{"compound": "CoMoSeO6", "space_group": "P2_12_12, no. 18", "method": "r2SCAN+U+rVV10", "electrons per atom (filled shells, Co 3d)": 7.2, "band centre from the valence band top (filled shells, Co 3d) [eV]": -2.48, "electrons per atom (filled shells, Mo 4d)": 3.4, "band centre from the valence band top (filled shells, Mo 4d) [eV]": -4.20, "electrons per atom (filled shells, Se 4p)": 2.0, "band centre from the valence band top (filled shells, Se 4p) [eV]": -5.59}
{"compound": "cobalt copper silicide (Co2CuSi2)", "space_group": "P4/mbm, no. 127", "method": "DFT (r2SCAN)", "interband ε2 (3 eV)": 11, "interband ε2 (5 eV)": 8.4}